Computed values

r²SCAN with the gap of HSE06, with independent particles run on Mg2GeTe4 (Pnma, no. 62) finished: extinction coefficient κ of the film at a wavelength of 248 nm = 1.97, n (film, λ = 248 nm) = 2.78
r²SCAN, with independent particles run on PtCu6 (R-3m) finished: extinction coefficient κ of the film at a wavelength of 248 nm = 1.54, n (film, λ = 248 nm) = 1.64
r²SCAN+rVV10, with independent particles run on CoSbTe (P2/m, no. 10) finished: extinction coefficient κ of the film at a wavelength of 248 nm = 2.63, n (film, λ = 248 nm) = 1.57